r²SCAN+U run on cubic manganese indium fluoride (MnInF3) in Pm-3m finished: Néel point = 66 K, magnetic ordering temperature in the mean-field approximation = 94 K, ΘCW = -106 K, bandwidth of the spin-wave dispersion = 9.6 meV, fastest spin-wave speed = 3.6 km/s
r²SCAN run on hexagonal Hf-Co-Sn compound HfCoSn in P-62m finished: Néel point = 315 K, magnetic ordering temperature in the mean-field approximation = 488 K, ΘCW = -176 K, bandwidth of the spin-wave dispersion = 499 meV, fastest spin-wave speed = 80 km/s
r²SCAN run on tetragonal cesium lithium manganese sulfide (CsLiMnS2) in I-4m2 finished: Néel point = 200 K, magnetic ordering temperature in the mean-field approximation = 477 K, ΘCW = -457 K, bandwidth of the spin-wave dispersion = 52 meV, fastest spin-wave speed = 23 km/s, slowest magnon speed = 1.1 km/s
r²SCAN+rVV10 run on tetragonal thallium ruthenium chloride (Tl2RuCl6) in I4/mmm finished: Néel point = 25 K, magnetic ordering temperature in the mean-field approximation = 40 K, ΘCW = -85 K, bandwidth of the spin-wave dispersion = 16 meV, fastest spin-wave speed = 11 km/s, slowest magnon speed = 4.5 km/s
r²SCAN+U+rVV10 run on MnCl2·4H2O in P21/c finished: Néel point = 1.8 K, magnetic ordering temperature in the mean-field approximation = 2.4 K, ΘCW = -1.8 K, bandwidth of the spin-wave dispersion = 0.27 meV, fastest spin-wave speed = 0.18 km/s, slowest magnon speed = 0.09 km/s; vs measured: Néel temperature = 1.66 K (monoclinic), Curie-Weiss temperature = -1.8 K (monoclinic)
r²SCAN+U run on orthorhombic V2SiO5 in Fddd finished: Néel point = 205 K, magnetic ordering temperature in the mean-field approximation = 501 K, ΘCW = -377 K, bandwidth of the spin-wave dispersion = 145 meV, fastest spin-wave speed = 38 km/s, slowest magnon speed = 16 km/s
r²SCAN run on ZnIrSbO6 in P42nm finished: Néel point = 33 K, magnetic ordering temperature in the mean-field approximation = 61 K, ΘCW = -138 K, bandwidth of the spin-wave dispersion = 20 meV, fastest spin-wave speed = 8.5 km/s, slowest magnon speed = 4.3 km/s
r²SCAN run on tetragonal indium titanium iridium oxide (InTiIrO6) in P4_2nm finished: Néel point = 38 K, magnetic ordering temperature in the mean-field approximation = 92 K, ΘCW = -114 K